DFT results

According to r²SCAN, Hf$_{3}$Cr$_{2}$Ga$_{6}$ (space group Pmmn) has a bulk modulus of 112 GPa.
At the HSE06 with spin–orbit coupling level, NaNbS$_{2}$ (space group P6$_{3}$/mmc) shows a undoped Seebeck coefficient (a, 900 K) of 26 μV/K.